DFT results

| Formula | Symmetry | Case | Functional | Remark | Result | expt. |
|---|---|---|---|---|---|---|
| hexagonal close-packed Lu | - | - | PET-MAD-S 1.6 (machine-learned potential) | - | elastic stiffness constant C44 20.13 GPa; Poisson's ratio νH in the Hill approximation 0.294; longitudinal acoustic velocity (polycrystalline average) 2.583 km/s; aggregate shear-wave velocity VS 1.395 km/s; ΘD (elastic) 152.5 K | C44 = 26.79 GPa (hcp, single crystal, 300 K, adiabatic), Poisson's ratio = 0.261 (hcp, 300 K), longitudinal speed of sound = 2.765 km/s (293 K), transverse speed of sound = 1.574 km/s (293 K), Debye temperature = 183.2 K (0 K, calorimetric) |
| TaWAs2Cl2 | P-6m2 | at a pressure of 8 GPa | optB88-vdW | - | mean density of states in a window of roughly ±0.2 eV centred on EF 0.477 states/eV per atom | - |
| YSc5In2N8 | R3m | uniaxially strained by +3% along [11-20] | GGA-PBE | - | computed smallest valence-to-conduction band gap at the same k-point 1.331 eV | - |
| MgO | - | at a pressure of 6 GPa | HSEsol | - | computed smallest valence-to-conduction band gap at the same k-point 6.789 eV | MgO (Fm-3m) at ambient pressure: band gap = 7.7 eV (direct, optical) |
| PtC6BiTe | P3m1 | - | r2SCAN+rVV10 | - | ΔHf -0.1 eV atom⁻¹ | - |
| CsNa2As | Fm-3m | - | r²SCAN | - | ΔHf -0.4 eV atom⁻¹ | - |
| AlH3 | R-3c | -0.75% biaxial strain parallel to (0001) | PBEsol on HSE06 bands+SOC | - | direction-averaged μe at 300 K 641.6 cm²/(V s); electron mobility μn (avg. in strained plane, T = 300 K) 442.2 cm²/(V s); out-of-plane component of the electron mobility μn under in-plane strain (300 K) 1040 cm²/(V s) | - |
| KLiF2 | I-42d | - | HSE | - | computed direct gap Eg^dir 8.88 eV | - |
| YIrP | P-6m2 | no spin | r²SCAN | - | computed E_gap 0.0 eV | - |
| HgGa2Te4 | I-4 | on the lattice of HgIn2Te4 | GGA-PBE | - | computed smallest valence-to-conduction band gap at the same k-point 0.483 eV | - |
| half-Heusler HfPtGe | - | temperature: 300 | GGA-PBEsol | - | κL in the highest-conductivity direction (BTE, PBEsol, 300 K) 18.42 W/(m K); smallest eigenvalue of κ_lat (PBEsol, phonon BTE, T = 300 K) 18.42 W/(m K); max/min anisotropy ratio of κ_lat at 300 K from Boltzmann transport calculations using the PBEsol functional 1.00; directionally averaged isotopically pure lattice thermal conductivity κ_lat at 300 K from the Boltzmann transport equation with the PBEsol functional 18.92 W/(m K); phonon ⟨Γ/ω⟩ at 300 K (PBEsol, BTE) 0.4 %; MFP above which phonons contribute half of κL at 300 K from the Boltzmann transport equation with PBEsol 77.9 nm | - |
| beta-SiC | - | +2% biaxial strain parallel to (110) | GFN1-xTB (tight binding) | - | hole conductivity effective mass (directional harmonic mean) 0.745 m0; strain energy per atom 12.67 meV atom⁻¹; avg. in-plane stress (+ = tension) 8.757 GPa | unstrained SiC (3C, F-43m): hole mass = 0.45 m_e |
| Sr2Nb2O7 | Cmc21 | - | r²SCAN | - | crystallographic density Dx 5.14 g/cm3; ΔE vs. competing phases -9 meV atom⁻¹; crystal binding energy relative to isolated atoms 6.50 eV atom⁻¹ | density = 5.206 g/cm³ (from XRD lattice parameters) |
| CsCl-type CuY | - | - | GGA-PBE | without LO-TO splitting | maximum zone-center phonon frequency (no LO-TO splitting) 134 cm⁻¹ | - |
| orthorhombic BaCl2 | Pnma | - | r2SCAN+rVV10 | - | crystallographic density Dx 3.99 g/cm3; ΔE vs. competing phases -2892 meV atom⁻¹; crystal binding energy relative to isolated atoms 4.65 eV atom⁻¹ | density = 3.86 g/cm³ (α), cohesive energy = 1282 kJ/mol (298 K, enthalpy of atomisation at 298.15 K) |
| spinel Lu2CdSe4 | - | - | r2SCAN+rVV10 | - | computed E_gap 1.1 eV | - |